Computed values

## tetragonal Ca2Ag3Al4Sn (P-4m2)
r2SCAN meta-GGA results
computed band-gap energy (incl. SOC): 0.00 eV

## La1.25Y0.75O3 (Ia-3), randomly mixed alloy
HSE06 hybrid DFT results
computed band-gap energy (incl. SOC): 5.03 eV
computed minimum direct band gap: 5.23 eV
computed bandgap bowing coefficient b: 0.69 eV

## triclinic TiV2Te6 (P-1)
r2SCAN+rVV10 results
computed band-gap energy (incl. SOC): 0.00 eV

## rhombohedral UAm6O12 (R-3)
r2SCAN meta-GGA results
computed band-gap energy (incl. SOC): 0.00 eV

## tetragonal Er5Au2Sb (I4/mcm)
r2SCAN meta-GGA results
remark: 4f levels left out
computed band-gap energy (incl. SOC): 0.00 eV

## Sb2AsP (R3m)
r2SCAN+rVV10 results
computed band-gap energy (incl. SOC): 0.00 eV

## AuTi4N3 (P63/mmc)
r2SCAN meta-GGA results
computed band-gap energy (incl. SOC): 0.00 eV

## tetragonal Pd5HgS (P4/mmm)
r2SCAN meta-GGA results
computed band-gap energy (incl. SOC): 0.00 eV

## CuAlTe1.792S0.208 (I-42d), random alloy
HSE06 hybrid DFT results
computed band-gap energy (incl. SOC): 1.97 eV
computed bandgap bowing coefficient b: 2.87 eV
bowing parameter b (with SOC): 2.72 eV

## tetragonal TbCuSb2 (P4/nmm)
r2SCAN meta-GGA results
remark: 4f levels left out
computed band-gap energy (incl. SOC): 0.00 eV

## trigonal LaCeSbBr2 (P3m1)
r2SCAN+rVV10 results
computed band-gap energy (incl. SOC): 0.00 eV

## hexagonal Ti3Ir2Ge3 (P-62m)
r2SCAN meta-GGA results
computed band-gap energy (incl. SOC): 0.00 eV